Simulation summary

Sc2TaTi3Fe6 [I4mm] was studied in DFT-PBEsol, where its unit cell volume equals 318.8 Å³ and its number of formula units Z equals 2. Within DFT-r2SCAN, CoPdP [P4/nmm] is found to have a unit cell volume of 74.48 Å³, a number of formula units Z of 2 and a volume per atom of 12.41 Å³. Within r²SCAN+rVV10, Bi3InS6 [R3m] is found to have a cell volume (hexagonal axes) of 756.0 Å³, a number of atoms in the cell of 30 and a volume per atom of 25.20 Å³. CuY3S3TeSe [P-6] was studied in DFT-PBEsol, where its unit cell volume (Z = 1) equals 310.0 Å³. hexagonal Na3P [P6_3/mmc] was studied in DFT-PBEsol, where its conventional cell volume equals 184.4 Å³ and its number of atoms in the cell equals 8. the sodium molybdenum oxide Na2MoO4 [Pc] was studied in DFT-r2SCAN, where its unit cell volume equals 260.1 Å³ and its number of atoms in the cell equals 14. α-O2Pt [P6_3mc] was studied in HSE06+D3, where its volume of the conventional unit cell (6 atoms) equals 68.70 Å³. TaWO5(ClO2) [P-1] was studied in DFT-r2SCAN, where its cell volume equals 287.6 Å³, its number of atoms in the cell equals 20 and its volume per atom equals 14.38 Å³. Within DFT-r2SCAN, MgHgSe2 [I-42d] is found to have a unit cell volume of 443.8 Å³ and a number of formula units Z of 4. Within PET-OMat-S (machine-learned potential), Ag2PuCl6 [C2/m] is found to have a volume of the unit cell of 539.2 Å³, a number of formula units Z of 2 and a volume per atom of 29.96 Å³. Within r²SCAN+U, RbBaMnO4 [Pnma] is found to have a unit cell volume (Z = 4) of 479.1 Å³. the beryllium tin phosphide BeSnP2 [I-42d] was studied in DFT-PBEsol, where its volume of the unit cell equals 312.3 Å³ and its number of formula units Z equals 4. GaLu15O16Se8 [Cm] was studied in r²SCANh, where its unit cell volume (Z = 2) equals 1284 Å³ and its volume per atom equals 16.05 Å³. Within DFT-PBEsol, intermetallic Mo3Ru2Cu3 [Amm2] is found to have a cell volume of 216.9 Å³ and a number of atoms in the cell of 16. S2Se4Ti2V [P3m1] was studied in r²SCAN+D3(BJ), where its cell volume (Z = 1) equals 189.8 Å³. BaMnSnSe4 [Fdd2] was studied in r²SCAN+rVV10, where its unit cell volume equals 6819 Å³, its number of atoms in the cell equals 224 and its volume per atom equals 30.44 Å³.